Calculated properties

Within rVV10, CaTi2O4-type MgCr2O4 (remark: in its own antiferromagnetic order) is found to have a magnetic moment of 0.00 μB/formula unit. tetragonal ScMn2In4 in I4/mmm, tetragonal was studied in r2SCAN+rVV10 (remark: another spin order may be lower), where its magnetic moment equals 6.91 μB/formula unit. monoclinic MgP2O6 in C2, monoclinic was studied in r2SCAN, where its total spin moment per formula unit equals 0.00 μB. Within r2SCAN, Sr3LaCr2Mo2O12 in Pm is found to have a net moment of 3.0 μB/formula unit. Within HSE06, CaLaGdCu6 in P6/mmm (remark: another spin order may be lower) is found to have a net magnetic moment of 7.77 μB/formula unit. Within r2SCAN, tetragonal BaHI in P4/nmm, tetragonal is found to have a net magnetic moment of 0.00 μB per formula unit. monoclinic Bi2InO4F in C2/m, monoclinic was studied in r2SCAN, where its total spin moment equals 0.00 μB per formula unit. BiSb3O4(AsO4)4 in P1 was studied in r2SCAN+D4, where its magnetic moment equals 0.00 μB/formula unit. Within r2SCAN, tetragonal HfTaAl6 in I4mm, tetragonal is found to have a magnetic moment of 0.00 μB per formula unit. tetragonal CeRhAl4Si2 in P4/mmm, tetragonal was studied in r2SCAN (remark: the magnetic order is undecided), where its total magnetic moment equals 0.94 μB/formula unit. monoclinic Hf3Ti4Sn2 in C2/m, monoclinic was studied in r2SCAN, where its net magnetic moment per formula unit equals 0.00 μB. tetragonal LiBiF4 in I4_1/a, tetragonal was studied in r2SCAN+rVV10, where its magnetic moment equals 0.00 μB/formula unit.